r2SCAN + spin-orbit coupling gives electrons in Cu2InAlSe3S (P1) (remark: The undoped crystal's own electrons and holes change the coefficient by 10 μV/K or more up to 10¹⁸ per cm³ at 900 K, and the second set's often at heavier doping and lower temperature too. Those values hang on the gap, and on giving electrons and holes the same relaxation time. r2SCAN usually makes a gap too narrow. HSE06 gives these bands a gap of 1.55 eV) a thermopower S with 1e+18 carriers/cm³ at 300 K of -239 uV/K, a thermopower S with 1e+19 carriers/cm³ at 300 K of -87 uV/K and a thermopower S with 1e+20 carriers/cm³ at 300 K of -26 uV/K.
r2SCAN + spin-orbit coupling gives electrons in C14H6AgN7O3 (Cm) (remark: The undoped crystal's own electrons and holes change the coefficient by 10 μV/K or more up to 10¹⁸ per cm³ at 900 K, and the second set's often at heavier doping and lower temperature too. Those values hang on the gap, and on giving electrons and holes the same relaxation time. r2SCAN usually makes a gap too narrow. HSE06 gives these bands a gap of 2.79 eV) a thermopower S with 1e+18 carriers/cm³ at 300 K of -711 uV/K, a thermopower S with 1e+19 carriers/cm³ at 300 K of -513 uV/K, a thermopower S with 1e+20 carriers/cm³ at 300 K of -316 uV/K and a thermopower S with 1e+21 carriers/cm³ at 300 K of -125 uV/K.
HSE06 + spin-orbit coupling gives holes in Ba2Ti6O11N2 (Cm) a thermopower S with 1e+18 carriers/cm³ at 300 K of 694 uV/K, a thermopower S with 1e+19 carriers/cm³ at 300 K of 496 uV/K, a thermopower S with 1e+20 carriers/cm³ at 300 K of 296 uV/K and a thermopower S with 1e+21 carriers/cm³ at 300 K of 91 uV/K.
r2SCAN + spin-orbit coupling gives electrons in PtSe (P42/mmc) (remark: The undoped crystal's own electrons and holes change the coefficient by 10 μV/K or more up to 10¹⁸ per cm³ at 300 K, up to 10¹⁹ at 600 K and up to 10²⁰ at 900 K, and the second set's often at heavier doping and lower temperature too. Those values, of which some even have their sign reversed, hang on the gap, and on giving electrons and holes the same relaxation time. r2SCAN usually makes a gap too narrow. HSE06 gives these bands a gap of 1.07 eV) a thermopower S with 1e+18 carriers/cm³ at 300 K of -410 uV/K, a thermopower S with 1e+19 carriers/cm³ at 300 K of -264 uV/K, a thermopower S with 1e+20 carriers/cm³ at 300 K of -97 uV/K and a thermopower S with 1e+21 carriers/cm³ at 300 K of -36 uV/K.
HSE06 + spin-orbit coupling predicts that holes in Rb2SrCr2O8 (R-3m) has a thermopower S with 1e+18 carriers/cm³ at 300 K of 684 uV/K, a thermopower S with 1e+19 carriers/cm³ at 300 K of 486 uV/K, a thermopower S with 1e+20 carriers/cm³ at 300 K of 291 uV/K and a thermopower S with 1e+21 carriers/cm³ at 300 K of 115 uV/K.
HSE06 + spin-orbit coupling gives holes in Al2(PO4)(OH)3 (C2/m) a thermopower S with 1e+18 carriers/cm³ at 300 K of 714 uV/K, a thermopower S with 1e+19 carriers/cm³ at 300 K of 516 uV/K, a thermopower S with 1e+20 carriers/cm³ at 300 K of 318 uV/K and a thermopower S with 1e+21 carriers/cm³ at 300 K of 132 uV/K.
r2SCAN + spin-orbit coupling gives holes in BaAgBi (P63/mmc) (remark: The undoped crystal's own electrons and holes change the coefficient by 10 μV/K or more up to 10¹⁹ per cm³ at 300 K, up to 10¹⁹ at 600 K and up to 10²⁰ at 900 K, and the second set's often at heavier doping and lower temperature too. Those values, of which some even have their sign reversed, hang on the overlap, and on giving electrons and holes the same relaxation time. r2SCAN can close a real gap) a thermopower S with 1e+18 carriers/cm³ at 300 K of -13 uV/K, a thermopower S with 1e+19 carriers/cm³ at 300 K of 51 uV/K and a thermopower S with 1e+20 carriers/cm³ at 300 K of 38 uV/K.
HSE06 + spin-orbit coupling predicts that holes in LiScSiO4 (Pnma) has a thermopower S with 1e+18 carriers/cm³ at 300 K of 757 uV/K, a thermopower S with 1e+19 carriers/cm³ at 300 K of 559 uV/K, a thermopower S with 1e+20 carriers/cm³ at 300 K of 361 uV/K and a thermopower S with 1e+21 carriers/cm³ at 300 K of 163 uV/K.
HSE06 + spin-orbit coupling gives electrons in calcium dioxide (C2/c) a thermopower S with 1e+18 carriers/cm³ at 300 K of -756 uV/K, a thermopower S with 1e+19 carriers/cm³ at 300 K of -557 uV/K, a thermopower S with 1e+20 carriers/cm³ at 300 K of -360 uV/K and a thermopower S with 1e+21 carriers/cm³ at 300 K of -170 uV/K.
r2SCAN + spin-orbit coupling predicts that holes in O-form phosphoric anhydride (remark: The holes are so heavy that they may hop rather than move in bands, which the calculation assumes) has a thermopower S with 1e+18 carriers/cm³ at 300 K of 772 uV/K, a thermopower S with 1e+19 carriers/cm³ at 300 K of 574 uV/K, a thermopower S with 1e+20 carriers/cm³ at 300 K of 377 uV/K and a thermopower S with 1e+21 carriers/cm³ at 300 K of 191 uV/K.
r2SCAN + spin-orbit coupling gives holes in BaAl4O7 (Pnma) (remark: The holes are so heavy that they may hop rather than move in bands, which the calculation assumes) a thermopower S with 1e+18 carriers/cm³ at 300 K of 772 uV/K, a thermopower S with 1e+19 carriers/cm³ at 300 K of 574 uV/K, a thermopower S with 1e+20 carriers/cm³ at 300 K of 376 uV/K and a thermopower S with 1e+21 carriers/cm³ at 300 K of 183 uV/K.
r2SCAN + spin-orbit coupling gives electrons in CaAs (P-62m) (remark: The undoped crystal's own electrons and holes change the coefficient by 10 μV/K or more up to 10¹⁹ per cm³ at 300 K, up to 10²⁰ at 600 K and up to 10²⁰ at 900 K, and the second set's often at heavier doping and lower temperature too. Those values hang on the gap, and on giving electrons and holes the same relaxation time. r2SCAN can close a real gap. HSE06 gives these bands a gap of 0.27 eV) a thermopower S with 1e+18 carriers/cm³ at 300 K of -142 uV/K, a thermopower S with 1e+19 carriers/cm³ at 300 K of -176 uV/K, a thermopower S with 1e+20 carriers/cm³ at 300 K of -116 uV/K and a thermopower S with 1e+21 carriers/cm³ at 300 K of -40 uV/K.